Compound & Symmetry & Method & Specific heat (300 K) [J/(g K)] \\
\hline
Pb2O3 & P21/c & r2SCAN & 0.233 \\